Simulation summary

low quartz (silica), (S_O + Vac_O) complex by PBE0 → acceptor ionization energy (0/1-) 7.95 eV
cubic Ti6Rh7Al16 in Fm-3m by r2SCAN → mean Bader effective charge QB of Ti 1.11 e, mean Bader effective charge QB of Rh -4.29 e, mean Bader effective charge QB of Al 1.46 e